Calculated properties

## As2 La1 P1 (space group Pm)
HSE06+SOC results
Seebeck coefficient S of the undoped material at room temperature: 23 μV K⁻¹
Seebeck coefficient S of the undoped material at 600 K: 5 μV K⁻¹
Seebeck coefficient S of the undoped material at 900 K: -16 μV K⁻¹

## Fe2P-type Pd2Ge
r²SCAN+SOC results
remark: The undoped crystal's own electrons and holes change the coefficient by 10 μV/K or more up to 10²¹ per cm³ at 300 K, up to 10²¹ at 600 K and up to 10²¹ at 900 K, and the second set's often at heavier doping and lower temperature too. Those values hang on the overlap, and on giving electrons and holes the same relaxation time. HSE06 gives these bands no gap
Seebeck coefficient S of the undoped material at room temperature: 3 μV K⁻¹
Seebeck coefficient S of the undoped material at 600 K: 6 μV K⁻¹
Seebeck coefficient S of the undoped material at 900 K: 10 μV K⁻¹

## P1 Sb1 Sn1 Zn1 (space group Cc)
HSE06+SOC results
Seebeck coefficient S of the undoped material at 600 K: -242 μV K⁻¹
Seebeck coefficient S of the undoped material at 900 K: -175 μV K⁻¹

## Ge2 Pt1 Y1 (space group Immm)
HSE06+SOC results
Seebeck coefficient S of the undoped material at room temperature: 4 μV K⁻¹
Seebeck coefficient S of the undoped material at 600 K: 8 μV K⁻¹
Seebeck coefficient S of the undoped material at 900 K: 12 μV K⁻¹

## AuInSnS3 (space group Cmcm)
HSE06+SOC results
S_b (undoped, 600 K): 463 μV K⁻¹
S_b (undoped, 900 K): 278 μV K⁻¹
thermoelectric power of the undoped crystal parallel to the c axis at 900 K: -169 μV K⁻¹

## AgZnGaS3 (space group Cm)
r²SCAN+SOC results
Seebeck coefficient S of the undoped material in its most conductive direction at 900 K: -239 μV K⁻¹
900 K undoped thermopower along the axis of second-highest σ: -669 μV K⁻¹
Seebeck coeff. (intrinsic, 3rd most conductive direction, 900 K): -707 μV K⁻¹

## cobalt phosphoselenide (space group P21/c)
r²SCAN+SOC results
remark: The undoped crystal's own electrons and holes change the coefficient by 10 μV/K or more up to 10¹⁹ per cm³ at 600 K and up to 10²⁰ at 900 K, and the second set's often at heavier doping and lower temperature too. Those values hang on the gap, and on giving electrons and holes the same relaxation time. r2SCAN usually makes a gap too narrow. HSE06 gives these bands a gap of 0.92 eV
Seebeck coefficient S of the undoped material in its most conductive direction at room temperature: 279 μV K⁻¹
Seebeck coefficient S of the undoped material in its most conductive direction at 600 K: 144 μV K⁻¹
Seebeck coefficient S of the undoped material in its most conductive direction at 900 K: 93 μV K⁻¹
300 K undoped thermopower along the axis of second-highest σ: 386 μV K⁻¹
600 K undoped thermopower along the axis of second-highest σ: 219 μV K⁻¹
900 K undoped thermopower along the axis of second-highest σ: 161 μV K⁻¹

## La2AgP2O (space group C2/m)
HSE06+SOC results
Seebeck coeff. (intrinsic, 3rd most conductive direction, 300 K): -138 μV K⁻¹
Seebeck coeff. (intrinsic, 3rd most conductive direction, 600 K): -64 μV K⁻¹
Seebeck coeff. (intrinsic, 3rd most conductive direction, 900 K): -69 μV K⁻¹

## Mo1 Se4 W1 (space group Cmm2)
HSE06+SOC results
Seebeck coefficient S of the undoped material at 900 K: -79 μV K⁻¹

## 4H-germanium (space group P63/mmc)
r²SCAN+SOC results
remark: The undoped crystal's own electrons and holes change the coefficient by 10 μV/K or more up to 10¹⁸ per cm³ at 300 K, up to 10¹⁹ at 600 K and up to 10²⁰ at 900 K, and the second set's often at heavier doping and lower temperature too. Those values, of which some even have their sign reversed, hang on the gap, and on giving electrons and holes the same relaxation time. r2SCAN usually makes a gap too narrow
intrinsic Seebeck coefficient along the a axis at room temperature: -228 μV K⁻¹
intrinsic Seebeck coefficient along the a axis at 600 K: -204 μV K⁻¹
intrinsic Seebeck coefficient along the a axis at 900 K: -194 μV K⁻¹
thermoelectric power of the undoped crystal parallel to the c axis at 900 K: -126 μV K⁻¹

## CuAu-ordered GaAlAs2
HSE06+SOC results
Seebeck coefficient S of the undoped material at 900 K: -454 μV K⁻¹

## PbO2 (space group C2/m)
r²SCAN+SOC results
remark: The undoped crystal's own electrons and holes change the coefficient by 10 μV/K or more up to 10¹⁹ per cm³ at 300 K, up to 10²⁰ at 600 K and up to 10²¹ at 900 K, and the second set's often at heavier doping and lower temperature too. Those values, of which some even have their sign reversed, hang on the gap, and on giving electrons and holes the same relaxation time. r2SCAN usually makes a gap too narrow. HSE06 gives these bands a gap of 0.77 eV
Seebeck coefficient S of the undoped material at room temperature: -158 μV K⁻¹
Seebeck coefficient S of the undoped material at 600 K: -110 μV K⁻¹
Seebeck coefficient S of the undoped material at 900 K: -101 μV K⁻¹

## Ag2 Cu1 O4 P1 (space group P1)
r²SCAN+SOC results
remark: The undoped crystal's own electrons and holes change the coefficient by 10 μV/K or more up to 10¹⁹ per cm³ at 600 K and up to 10²⁰ at 900 K, and the second set's often at heavier doping and lower temperature too. Those values, of which some even have their sign reversed, hang on the gap, and on giving electrons and holes the same relaxation time. r2SCAN usually makes a gap too narrow. HSE06 gives these bands a gap of 1.60 eV
Seebeck coefficient S of the undoped material at 600 K: -372 μV K⁻¹
Seebeck coefficient S of the undoped material at 900 K: -289 μV K⁻¹

## Ag2 Cd1 S2 Se2 Si1 (space group C2)
r²SCAN+SOC results
remark: The undoped crystal's own electrons and holes change the coefficient by 10 μV/K or more up to 10¹⁸ per cm³ at 900 K, and the second set's often at heavier doping and lower temperature too. Those values hang on the gap, and on giving electrons and holes the same relaxation time. r2SCAN usually makes a gap too narrow. HSE06 gives these bands a gap of 1.70 eV
Seebeck coefficient S of the undoped material at 600 K: -654 μV K⁻¹
Seebeck coefficient S of the undoped material at 900 K: -454 μV K⁻¹

## Ag1 Hf1 S4 Sc1 (space group Imma)
r²SCAN+SOC results
remark: The undoped crystal's own electrons and holes change the coefficient by 10 μV/K or more up to 10¹⁸ per cm³ at 900 K, and the second set's often at heavier doping and lower temperature too. Those values hang on the gap, and on giving electrons and holes the same relaxation time. r2SCAN usually makes a gap too narrow. HSE06 gives these bands a gap of 1.55 eV
intrinsic Seebeck coefficient along the a axis at 600 K: -80 μV K⁻¹
intrinsic Seebeck coefficient along the a axis at 900 K: -96 μV K⁻¹
S_b (undoped, 600 K): -397 μV K⁻¹
S_b (undoped, 900 K): -174 μV K⁻¹
thermoelectric power of the undoped crystal parallel to the c axis at 600 K: 111 μV K⁻¹
thermoelectric power of the undoped crystal parallel to the c axis at 900 K: 85 μV K⁻¹

## Ba2 Te3 (space group P-1)
r²SCAN+SOC results
remark: The undoped crystal's own electrons and holes change the coefficient by 10 μV/K or more up to 10¹⁸ per cm³ at 900 K, and the second set's often at heavier doping and lower temperature too. Those values hang on the gap, and on giving electrons and holes the same relaxation time. r2SCAN usually makes a gap too narrow. HSE06 gives these bands a gap of 1.41 eV
Seebeck coefficient S of the undoped material in its most conductive direction at 600 K: -819 μV K⁻¹
Seebeck coefficient S of the undoped material in its most conductive direction at 900 K: -592 μV K⁻¹
600 K undoped thermopower along the axis of second-highest σ: 692 μV K⁻¹
900 K undoped thermopower along the axis of second-highest σ: 460 μV K⁻¹
Seebeck coeff. (intrinsic, 3rd most conductive direction, 600 K): 260 μV K⁻¹
Seebeck coeff. (intrinsic, 3rd most conductive direction, 900 K): 239 μV K⁻¹